r2SCAN and HSE06 predicts that CuSO4 [Pnma] has an ε<sub>inf</sub> of 3.00, an ionic dielectric constant of 4.23, a refractive index n of 1.73, an optical anisotropy Δn of 0.022, a R (below E<sub>g</sub>) of 0.072 and an electronic polarizability of 6.51 Å³ per formula unit. Experiment gives it a refractive index of 1.733 (chalcocyanite, at 589 nm).
DFT (r2SCAN) gives Sc<sub>3</sub>Cu<sub>2</sub>Ga<sub>7</sub> [R-3m, no. 166] a Cu-site V<sub>zz</sub> of 0.04 ×10²¹ V/m², a copper electric field gradient (EFG) asymmetry parameter of 0.00, an unsigned quadrupole coupling constant (QCC) of Cu of 0.230 MHz and a highest NQR transition frequency for Cu of 0.115 MHz.
DFT (r2SCAN) gives MnPd<sub>3</sub>Ag<sub>2</sub> [Cmmm, no. 65] a DOS at the Fermi level of 0.20 per eV per atom.
DFT (r2SCAN) gives Li<sub>6</sub>Nb<sub>2</sub>O<sub>7</sub> [P-1, no. 2] a C<sub>45</sub> of -9.3 GPa, a C<sub>46</sub> of -5.0 GPa and a C<sub>56</sub> of 1.1 GPa.
DFT (r2SCAN) predicts that ordered La<sub>2</sub>In<sub>0.75</sub>Ga<sub>0.25</sub> [Cmc2<sub>1</sub>, no. 36] has a theoretical band gap of 0.00 eV.
SevenNet-0 (machine-learned potential) predicts that Zr<sub>3</sub>NbFe<sub>2</sub> [P4/mmm, no. 123] (in the Ti<sub>3</sub>NbFe<sub>2</sub> lattice) has an elastic stiffness constant C<sub>44</sub> of 15.63 GPa, a Voigt-Reuss-Hill Poisson ratio ν<sub>VRH</sub> of 0.474, a polycrystalline P-wave velocity of 6.339 km s⁻¹, a S-wave velocity of the polycrystalline material of 1.418 km s⁻¹ and a θ<sub>D</sub> from elastic constants of 197.3 K.
DFT (r2SCAN) predicts that SrAu2 [Imma] has a Drude plasma frequency in the a direction of 5.2 eV, a b-axis plasma energy of 3.9 eV and a c-axis plasma frequency of 4.9 eV.
r2SCAN+rVV10 gives TlGdSe2 [R-3m] a shortest Gd–Se distance of 2.89 Å and a shortest Tl–Se distance of 3.30 Å.
DFT (r2SCAN) gives Ti3MoC3 [Cmcm] a C<sub>44</sub> of 143 GPa, a C<sub>55</sub> of 138 GPa and a C<sub>66</sub> of 166 GPa.
r2SCAN with HSE06 band edges predicts that the H interstitial (H<sub>i</sub>) in Ba<sub>2</sub>TmNbO<sub>6</sub> [Fm-3m, no. 225] (remark: 4f levels left out) has a (-/+) level relative to the valence band maximum of 3.87 eV.
hybrid DFT (HSE06) predicts that Li7Mn5O12 [P2/m] (-2% biaxial strain in the (100) plane) has a maximum site-projected spin moment of 2.256 μB.
HSE06 with spin–orbit coupling gives hole-type charge carriers in Ca<sub>3</sub>VN<sub>3</sub> [Cmcm, no. 63] a 900 K Seebeck coefficient when doped to 1e+18 carriers per cubic centimeter of 795 μV K⁻¹, a 900 K Seebeck coefficient when doped to 1e+19 carriers per cubic centimeter of 596 μV K⁻¹, a 900 K Seebeck coefficient when doped to 1e+20 carriers per cubic centimeter of 397 μV K⁻¹ and a 900 K Seebeck coefficient when doped to 1e+21 carriers per cubic centimeter of 193 μV K⁻¹.